Calculated properties

Q: What does DFT (r2SCAN) give for Si_Ge substitutional impurity at the TiGe2(010)∥Ge(001) interface (impurity sheet density 1.24×10¹⁴ cm⁻²) (remark: the contact is strongly strained; an idealized interface; this method failed its lab check)?
A: The energy change on moving the impurity from the main interface site to a substitutional site in the germanium interior is 0.07 eV, the substitutional impurity energy in the seventh atomic plane of germanium, referenced to the principal interface site is 0.06 eV, the energy at the substitutional site in the third Ge atomic layer relative to the main interface site is 0.02 eV, the E_rel (substitutional, Ge atomic layer 2, main interface site = 0) is 0.06 eV, the energy on the substitutional site in the first atomic layer of Ge relative to the main interface site is 0.08 eV and the substitutional impurity energy on the germanium site in the second atomic plane of TiGe2, referenced to the principal interface site is 0.00 eV.